crystal & symmetry & system & theory & result \\
\hline
LaNi4Zn2 & I4/mmm & - & DFT-PBEsol & density of states N(E) averaged over approximately E$_{F}$ ± 0.2 eV 0.711 states/eV per atom; Voigt–Reuss–Hill shear modulus 45.19 GPa; Young's modulus (Voigt–Reuss–Hill average) 121.6 GPa; second-order elastic constant C$_{11}$ 193.8 GPa; second-order elastic constant C$_{12}$ 115.1 GPa; second-order elastic constant C$_{13}$ 91.97 GPa \\
monoclinic GeO$_{8}$Ti$_{3}$ & P2, no. 3 & neutral O vacancy defect (Vac$_\text{O}$) (site 2 of 4), 24-atom cell, chemical potentials of the pure elements & DFT-r2SCAN & formation energy E$_{f}$ 5.25 eV \\